DFT results

Crystal, Space group, System, Method, Electronic specific heat coefficient Cel/T [mJ/(mol K²)]
AlRhCo₃Ti₃, C222₁, -, PBEsol+DMFT, 37.128
Co2NiCu, P21/m, -, PBEsol+DMFT, 75.12
L12 TiAl3, Pm-3m, -, PBEsol+DMFT, 5.764
CrHf₈, I4/mmm, on the lattice of Nb8Cr, PBEsol+DMFT, 30.663
PbCoGdSi₂, Aem2, at 7.5 GPa, PBEsol+DMFT, 3.985
RhIn2, I4/mcm, -, PBEsol+DMFT, 3.678
PdPt₅, P4/mmm, -, PBEsol+DMFT, 25.890
Ga₂FeSi, P6₃/mmc, -, PBEsol+DMFT, 4.868